Q: What does r²SCAN give for La2MgPdO6 (P21/c)?
A: The Fröhlich coupling constant α for holes is 3.97, the stabilisation energy of the hole polaron is 226 meV, the polaronic hole mass is 8.6 m₀ and the mean energy of the longitudinal polar phonons is 54 meV.

Q: What does r²SCAN+rVV10 and r²SCAN give for orthorhombic ScInTe₃ (Cmc2₁)?
A: The Fröhlich coupling constant α for holes is 0.601, the stabilisation energy of the hole polaron is 15 meV and the polaronic hole mass is 0.50 m₀.

Q: What does r²SCAN give for monoclinic barium pyrovanadate (Ba₂V₂O₇) (C2/m)?
A: The Fröhlich coupling constant α for holes is 6.92 and the mean energy of the longitudinal polar phonons is 44 meV.

Q: What does r²SCAN+rVV10 and r²SCAN give for orthorhombic RbErZnTe₃ (Cmcm)?
A: The Fröhlich coupling constant α for holes is 1.54, the stabilisation energy of the hole polaron is 27 meV, the polaronic hole mass is 0.56 m₀ and the mean energy of the longitudinal polar phonons is 17 meV.

Q: What does r²SCAN give for orthorhombic BaTeF₆ (Fdd2)?
A: The Fröhlich coupling constant α for holes is 14.6 and the mean energy of the longitudinal polar phonons is 38 meV.

Task: estimate the r²SCAN+rVV10 and r²SCAN result for triclinic BOS (P1).
Answer: Fröhlich coupling constant α for holes 0.453, stabilisation energy of the hole polaron 51 meV, polaronic hole mass 0.98 m₀ and mean energy of the longitudinal polar phonons 112 meV